Na2LaSbS4 (space group P2/m) by HSEsol → unit cell volume 188.4 Å³, number of formula units Z 1, volume per atom 23.55 Å³
CuNi5Mn2 (space group I4/mmm) by MACE-MPA-0 (machine-learned potential) → unit-cell volume 186.0 Å³, number of atoms in the cell 16